When HfZrTi2S4Se4 (space group No. 12) is calculated with r2SCAN+D3(BJ), the mean distance from Zr to its 6 nearest neighbours is 2.620 Å and the mean distance from Hf to its 6 nearest neighbours is 2.603 Å.